Simulation summary

Calculations on Co2RuNb (space group P4/mmm, no. 123) (applied [001]–[110] shear of +3%) with r²SCAN yield a lowest optical-branch frequency at the BZ center (negative for an imaginary mode) of 164.1 cm^-1. Calculations on MgGeN2 (space group I-42d) (at 9 GPa) with GGA-PBEsol yield a lowest optical-branch frequency at the BZ center (negative for an imaginary mode) of 254.1 cm^-1, a lattice thermal conductivity (κxx + κyy + κzz)/3 at room temperature of 66.62 W/(m·K), a κL perpendicular to c at room temperature of 64.98 W/(m·K), a phonon thermal conductivity along the c-axis at room temperature of 69.91 W/(m·K) and a κl,avg (300 K, no isotope scattering) of 74.51 W/(m·K). Calculations on Mg4S3Te (space group R3m, no. 160) with r²SCAN yield a lowest optical-branch frequency at the BZ center (negative for an imaginary mode) of 41.16 cm^-1. With rev-vdW-DF2, we obtain for skippenite (Bi2Se2Te) (at 6 gigapascals) a lowest optical-branch frequency at the BZ center (negative for an imaginary mode) of 54.48 cm^-1, a lattice thermal conductivity (κxx + κyy + κzz)/3 at room temperature of 4.036 W/(m·K), a κL perpendicular to c at room temperature of 3.912 W/(m·K), a phonon thermal conductivity along the c-axis at room temperature of 4.283 W/(m·K) and a κl,avg (300 K, no isotope scattering) of 4.074 W/(m·K). Experiment gives Bi2Se2Te (R-3m) a thermal conductivity of 1.45 W/(m K) (total, n-type) and a thermal conductivity of 1.45 W/(m K) (n-type, conductivity 8.3e4 S/m). Calculations on Nb2TaTi (space group Fm-3m, no. 225) (in the TiTaMo2 lattice) with LDA yield a lowest optical-branch frequency at the BZ center (negative for an imaginary mode) of 166.5 cm^-1. Calculations on PdAlSrGe2 (space group I-4m2, no. 119) with PET-MAD-S 1.6 (machine-learned potential) yield a lowest optical-branch frequency at the BZ center (negative for an imaginary mode) of -45.19 cm^-1. With LDA, we obtain for CdIn2F4 (space group I4/mmm, no. 139) (biaxial ε∥ = +1.2%, (001) plane) a lowest optical-branch frequency at the BZ center (negative for an imaginary mode) of 61.25 cm^-1. Calculations on AgRb2Br3Cl (space group Amm2, no. 38) with r²SCAN yield a lowest optical-branch frequency at the BZ center (negative for an imaginary mode) of 51.39 cm^-1. Calculations on Cd2STe (space group Pmn21) with r²SCAN yield a lowest optical-branch frequency at the BZ center (negative for an imaginary mode) of 33.29 cm^-1. With r²SCAN, we obtain for Au3AsTe4 (space group I-42m, no. 121) (biaxial ε∥ = +2.25%, (001) plane) a lowest optical-branch frequency at the BZ center (negative for an imaginary mode) of 21.98 cm^-1. With PET-MAD-S 1.6+D3(BJ) (machine-learned potential), we obtain for Cd4ZnTe5 (space group R3m) a lowest optical-branch frequency at the BZ center (negative for an imaginary mode) of 19.51 cm^-1, a lattice thermal conductivity (κxx + κyy + κzz)/3 at room temperature of 3.511 W/(m·K), a κL perpendicular to c at room temperature of 3.685 W/(m·K) and a κl,avg (300 K, no isotope scattering) of 3.560 W/(m·K). With HSE06, we obtain for GaPt2Ti3 (space group P4/mmm, no. 123) a lowest optical-branch frequency at the BZ center (negative for an imaginary mode) of 65.09 cm^-1.